Crystal & Symmetry & Functional & Bulk modulus K [GPa] \\
\hline
MgPtAgZn & F-43m, cubic & r2SCAN & 123 \\